Calculated properties

At the r2SCAN meta-GGA level, TaV2Pt (P42/mmc) shows a unit-cell volume of 121.8 Å³, a number of formula units Z of 2 and a volume per atom of 15.22 Å³.

According to HSE06 hybrid DFT, La$_{4}$Cd$_{4}$SiGe$_{3}$ (No. 5) has a volume of the unit cell of 617.2 Å³ and a number of atoms in the cell of 24.

According to r2SCAN meta-GGA, B₆Fe₁₂Nd (R-3m) has a cell volume (hexagonal axes, Z = 3) of 604.2 Å³.

According to PET-OMat-S (machine-learned potential), β-BiFeO$_{3}$ (No. 62) (remark: not the ground state) has a cell volume (20 atoms) of 248.0 Å³.

At the r2SCAN meta-GGA level, CoAg$_{3}$Cu$_{2}$ (No. 12) shows a unit cell volume (12 atoms) of 174.7 Å³.

According to r²SCAN+rVV10, CuPI$_{5}$ (No. 1) has a unit cell volume of 2796 Å³ and a number of atoms in the cell of 77.

At the vdW-DF-cx level, MgHg$_{6}$Se$_{5}$Te$_{2}$ (No. 160) shows a volume of the unit cell (hexagonal axes) of 1322 Å³ and a number of formula units Z of 3.

At the DFT (PBE) level, Ba$_{2}$InNbO$_{6}$ (No. 38) shows a unit cell volume of 304.2 Å³, a number of atoms in the cell of 20 and a volume per atom of 15.21 Å³.

According to r²SCAN0, cubic Y$_{2}$O$_{3}$ has a cell volume V (80 atoms) of 1181 Å³ and a volume per atom of 14.76 Å³.

According to r²SCAN+rVV10, La$_{3}$GaSe$_{6}$ (No. 36) has a unit cell volume (40 atoms) of 1169 Å³.

At the MACE-MPA-0 (machine-learned potential) level, Ni$_{12}$Sn$_{3}$Sb (No. 25) shows a unit cell volume of 206.4 Å³ and a number of formula units Z of 1.

According to DFT (PBE), Rb$_{6}$FeSb$_{3}$ (No. 11) has a volume of the unit cell of 826.6 Å³, a number of formula units Z of 2 and a volume per atom of 41.33 Å³.

According to r2SCAN meta-GGA, CuNi$_{5}$In$_{2}$ (No. 38) has a unit-cell volume (16 atoms) of 205.0 Å³ and a volume per atom of 12.81 Å³.

At the r2SCAN meta-GGA level, KYMgSeS2 (R3m) shows a volume of the unit cell (hexagonal axes, 18 atoms) of 470.3 Å³.

At the WC level, Ga2AlSb3 (I-4m2) shows a volume of the unit cell (12 atoms) of 345.1 Å³.

According to PET-OMat-S (machine-learned potential), AlSb (No. 63) has a conventional cell volume of 197.3 Å³, a number of atoms in the cell of 8 and a volume per atom of 24.67 Å³.